Simulation summary

compound, symmetry, theory, non-dissociative CH4 adsorption energy with the r2SCAN functional [eV]
Ti5V (100), Amm2, r2SCAN meta-GGA, -0.12